La2Ir4Sn3Ge (No. 115) by r2SCAN => V_zz(La) 4.02 ×10²¹ V/m², η_Q(La) 0.17, modulus of the lanthanum nuclear quadrupole coupling e²Qq/h 20.0 MHz, maximum lanthanum nuclear quadrupole resonance (NQR) frequency 4.27 MHz, V_zz(Ge) -4.23 ×10²¹ V/m², η_Q(Ge) 0.00
CrSi2 (Fddd), +1.12% shear strain between [010] and [100] by SevenNet-0 (machine-learned potential) => total energy per atom referenced to zero strain 0.345 meV atom⁻¹, σ_shear 0.837 GPa
InAl7As5Sb3 (No. 160) by PBEsol => average volume per atom 25.8 Å³/atom
NiTa (No. 129) by SevenNet-l3i5 (machine-learned potential) => frequency of the lowest Γ-point optical mode (negative values denote imaginary frequencies) 90.40 cm^-1
MnAu3Zn2 (P4/mmm) by r2SCAN => elastic stiffness C11 137 GPa, elastic stiffness C12 126 GPa, elastic stiffness C13 125 GPa, elastic stiffness C33 144 GPa, elastic stiffness C44 53.4 GPa, elastic stiffness C66 59.4 GPa
LaRhGe (No. 12) by PBEsol (remark: without LO-TO splitting) => highest phonon wavenumber at q = 0 (without LO–TO splitting) 267 cm^-1
H8Zn3P2O12 (P21/c) by CHGNet 0.3.0 (machine-learned potential) => frequency of the lowest Γ-point optical mode (negative values denote imaginary frequencies) 54.14 cm^-1
Tl2UO4 (No. 139) by r²SCAN shifted to the HSE06 gap => refractive index for 589 nm light polarised normal to the c axis 2.24, n_c(589 nm) 2.32
MgTi2Sn (No. 123) by OFR2 => formation enthalpy -0.19 eV atom⁻¹
LiNb3O5F6 (No. 15) by r²SCANh => theoretical E_g (direct) 4.71 eV, theoretical band gap including spin-orbit coupling 4.53 eV, crystallographic density D_x 3.88 g/cm^3, decomposition energy ΔE_d (compound minus competing phases) 48 meV atom⁻¹
BaPtNpO6 (P312) by r2SCAN => mean Bader atomic volume of barium 26.5 Å³, mean Bader atomic volume of platinum 12.7 Å³, mean Bader atomic volume of neptunium 14.2 Å³, mean Bader atomic volume of oxygen 15.4 Å³
CaLa2YSb4 (No. 10) by r²SCAN+rVV10 => absorptive part of the interband relative permittivity at 0.5 eV 22, absorptive part of the interband relative permittivity at 0.75 eV 16, absorptive part of the interband relative permittivity at 1 eV 14, absorptive part of the interband relative permittivity at 1.25 eV 12, absorptive part of the interband relative permittivity at 1.5 eV 9.0, absorptive part of the interband relative permittivity at 2 eV 7.1
WP4O13 (No. 2) by r²SCAN+rVV10 => average volume per atom 12.6 Å³/atom
Dy3CuSnSe7 (No. 173), at a temperature of 300 K by r2SCAN => median free path ℓ of the phonons that carry heat 11 nm, median group velocity v_g of the heat carriers 1.5 km s⁻¹, thermal-conductivity-weighted median phonon lifetime 6.3 ps
Ag3SbSe4 (Pmn21), Si on Sb's site by HSE06 => (-/0) charge transition level above the VBM 0.05 eV, (-/0) charge transition level below the CBM 0.83 eV
HfZrSb (No. 62) by r2SCAN => modulus of the zirconium nuclear quadrupole coupling e²Qq/h 14.6 MHz, maximum zirconium nuclear quadrupole resonance (NQR) frequency 3.92 MHz, V_zz(Sb) 7.11 ×10²¹ V/m², η_Q(Sb) 0.12, modulus of the antimony nuclear quadrupole coupling e²Qq/h 93.4 MHz, maximum antimony nuclear quadrupole resonance (NQR) frequency 27.9 MHz
Li2Sc2NiPdPb2 (No. 115) by r²SCAN shifted to the HSE06 gap + SOC => static index of refraction (electronic only) 4.74, electronic dielectric constant 22.5, n(589 nm) 4.58, long-wavelength birefringence 0.029, birefringence (λ = 589 nm) 0.258, photon energy hν at the 1 per micron onset of direct absorption 0.81 eV
L12 Mn3Ge, under biaxial strain of +2% in the (001) plane by LAK => magnetic moment 2.95 μB per atom; vs experiment: unstrained Mn3Ge (D0_22, I4/mmm): saturation moment per atom = 0.23 μB (298 K, composition Mn3.4Ge)
glassy Hf0.77Si0.15Zr0.08O0.96N0.69 by r²SCAN+rVV10 (remark: a learned potential made the glass) => site-averaged Hf Born charge 4.84 e, site-averaged N Born charge -3.12 e, site-averaged O Born charge -2.58 e, site-averaged Si Born charge 3.53 e, site-averaged Zr Born charge 4.92 e
Co3ZnC (Pm-3m) by PBEsol => cell parameter a 3.684 Å
CaNi3(P2O7)2 (P21/c), at 600 K by r²SCAN+U => cubic anharmonic force as a percentage of the harmonic force at classical thermal displacements 18, four-phonon share of heat-carrying phonon scattering in per cent 14, percentage of κ_lat carried by phonon coherences 36
C6H4Ag2N8 (Pna21) by HSE06 => theoretical band-gap energy 2.84 eV
MnPt3Ni12 (No. 123) by optB88-vdW => magnetic moment 0.73 μB per atom
Ti3In (No. 69) by PBEsol (remark: doubtful: the average over energy may be far from the value at the Fermi level itself, and can even change the other way) => electronic density of states near the Fermi level (within about 0.4 eV) 1.143 states/eV per atom
Ca3Fe3N5 (No. 2), Ca 2p3/2 XPS peak by HSE06 => binding energy relative to the valence band maximum 344.02 eV
Y3Mg3Cu2Ga (P-62m) by r2SCAN => L* 83, color coordinate a* -2, CIE 1976 b* coordinate 2, colour coordinate C* (CIELAB) 2
Ni2Mn3V(PO4)6 (No. 1) by r²SCAN+U => nickel 3d occupation number per atom 8.2, barycentre of the filled part of the Ni 3d band referenced to the valence band edge E_v -3.60 eV, manganese 3d occupation number per atom 4.8, barycentre of the filled part of the Mn 3d band referenced to the valence band edge E_v -4.19 eV, vanadium 3d occupation number per atom 2.9, barycentre of the filled part of the V 3d band referenced to the valence band edge E_v -3.65 eV
P4/mmm K2PdCl4(001) on P41212 SiO2(001) by r²SCAN+rVV10 => work of separation per unit area 0.930 J/m2, shortest distance across the interface 2.12 Å, interface dipole -4.77 eV
Hf3Fe2Zn (No. 123) by r2SCAN => absolute local spin moment on Fe including SOC 1.42 Bohr magnetons
ScInAl2N4 (No. 166), under 7.5 GPa by SOGGA => average volume per atom 9.7 Å³/atom
C32H28N10O4S2 (P-1) by r²SCAN+rVV10 => formation enthalpy -0.07 eV atom⁻¹
C6H12ClNO2 (No. 4) by r²SCAN + SOC => valence-band spin-splitting energy 5 meV, magnitude of the conduction-band spin splitting 0.00 meV